First-principles data

* orthorhombic Au3CuBa2 in Fmmm, No. 69: DFT-r2SCAN bare Drude plasma energy 3.89 eV, lowest principal unscreened plasma frequency 3.17 eV, lowest plasmon energy 7.37 eV, negative of the ratio of the real to the imaginary part of the permittivity at 633 nm 0.21, absorptance averaged over the solar spectrum in the opaque limit 51 %, luminous transmittance of a 10 nm thick film 40 %
* tetragonal Al2AuTc in P4/mmm, No. 123: DFT-r2SCAN bare Drude plasma energy 5.10 eV, lowest principal unscreened plasma frequency 5.02 eV, lowest plasmon energy 20.86 eV, absorptance averaged over the solar spectrum in the opaque limit 50 %, luminous transmittance of a 10 nm thick film 34 %, hyperbolic window width 0.00 eV
* orthorhombic V4C3 in Cmmm, No. 65: DFT-r2SCAN bare Drude plasma energy 3.88 eV, lowest principal unscreened plasma frequency 3.07 eV, lowest plasmon energy 13.00 eV, absorptance averaged over the solar spectrum in the opaque limit 42 %, luminous transmittance of a 10 nm thick film 20 %, hyperbolic window width 0.00 eV
* orthorhombic InNi2Sr2 in Cmmm, No. 65: DFT-r2SCAN bare Drude plasma energy 4.05 eV, lowest principal unscreened plasma frequency 3.96 eV, lowest plasmon energy 10.62 eV, negative of the ratio of the real to the imaginary part of the permittivity at 633 nm 0.27, absorptance averaged over the solar spectrum in the opaque limit 40 %, luminous transmittance of a 10 nm thick film 31 %
* rhombohedral PaHSeI in R3m, No. 160: r²SCAN+rVV10 bare Drude plasma energy 0.70 eV, lowest principal unscreened plasma frequency 0.41 eV, lowest plasmon energy 17.65 eV, absorptance averaged over the solar spectrum in the opaque limit 77 %, luminous transmittance of a 10 nm thick film 81 %, hyperbolic window width 0.00 eV
* hexagonal Zn2Pd3Y in P6_3/mmc, No. 194: DFT-r2SCAN bare Drude plasma energy 5.15 eV, lowest principal unscreened plasma frequency 4.30 eV, lowest plasmon energy 11.76 eV, negative of the ratio of the real to the imaginary part of the permittivity at 633 nm 0.59, absorptance averaged over the solar spectrum in the opaque limit 35 %, luminous transmittance of a 10 nm thick film 39 %
* AuSn3Te2 in I4/mmm: r²SCAN+rVV10 bare Drude plasma energy 5.40 eV, lowest principal unscreened plasma frequency 5.16 eV, lowest plasmon energy 14.98 eV, negative of the ratio of the real to the imaginary part of the permittivity at 633 nm 0.28, absorptance averaged over the solar spectrum in the opaque limit 30 %, luminous transmittance of a 10 nm thick film 13 %
* tetragonal Ru4CeB4 in I4_1/acd, No. 142: DFT-r2SCAN bare Drude plasma energy 1.19 eV, lowest principal unscreened plasma frequency 1.09 eV, lowest plasmon energy 20.13 eV, absorptance averaged over the solar spectrum in the opaque limit 41 %, luminous transmittance of a 10 nm thick film 15 %, hyperbolic window width 0.00 eV
* orthorhombic In5Ru6Nb in Cmmm, No. 65: DFT-r2SCAN bare Drude plasma energy 4.16 eV, lowest principal unscreened plasma frequency 3.74 eV, lowest plasmon energy 16.78 eV, absorptance averaged over the solar spectrum in the opaque limit 47 %, luminous transmittance of a 10 nm thick film 21 %, hyperbolic window width 0.00 eV
* Dy2Pd2In in P4/mbm: DFT-r2SCAN bare Drude plasma energy 3.82 eV, lowest principal unscreened plasma frequency 3.48 eV, lowest plasmon energy 12.80 eV, negative of the ratio of the real to the imaginary part of the permittivity at 633 nm 0.15, absorptance averaged over the solar spectrum in the opaque limit 40 %, luminous transmittance of a 10 nm thick film 32 %
* orthorhombic AlIrZr in Pnma, No. 62: DFT-r2SCAN bare Drude plasma energy 3.55 eV, lowest principal unscreened plasma frequency 2.88 eV, lowest plasmon energy 18.51 eV, absorptance averaged over the solar spectrum in the opaque limit 43 %, luminous transmittance of a 10 nm thick film 24 %, hyperbolic window width 0.00 eV
* CaSc3Pd8 in R3m: DFT-r2SCAN bare Drude plasma energy 3.33 eV, lowest plasmon energy 8.58 eV, negative of the ratio of the real to the imaginary part of the permittivity at 633 nm 0.17, absorptance averaged over the solar spectrum in the opaque limit 37 %, luminous transmittance of a 10 nm thick film 22 %, hyperbolic window width 0.00 eV
* monoclinic Ag2NiCa8 in C2/m, No. 12: DFT-r2SCAN bare Drude plasma energy 3.16 eV, lowest principal unscreened plasma frequency 2.83 eV, lowest plasmon energy 4.58 eV, width of the transparency window above the plasmon 0.00 eV, negative of the ratio of the real to the imaginary part of the permittivity at 633 nm 1.3, absorptance averaged over the solar spectrum in the opaque limit 29 %
* Sc8C3ON3 in R-3m: DFT-r2SCAN bare Drude plasma energy 2.65 eV, lowest principal unscreened plasma frequency 2.32 eV, lowest plasmon energy 12.37 eV, absorptance averaged over the solar spectrum in the opaque limit 62 %, luminous transmittance of a 10 nm thick film 46 %, hyperbolic window width 0.00 eV
* tetragonal Ga3IrRu2 in P4/mmm, No. 123: DFT-r2SCAN bare Drude plasma energy 6.54 eV, lowest principal unscreened plasma frequency 5.98 eV, lowest plasmon energy 19.68 eV, absorptance averaged over the solar spectrum in the opaque limit 41 %, luminous transmittance of a 10 nm thick film 39 %, hyperbolic window width 0.00 eV
* Ru2NbGe in I4/mmm: DFT-r2SCAN bare Drude plasma energy 4.31 eV, lowest principal unscreened plasma frequency 2.53 eV, lowest plasmon energy 14.30 eV, absorptance averaged over the solar spectrum in the opaque limit 45 %, luminous transmittance of a 10 nm thick film 12 %, hyperbolic window width 0.43 eV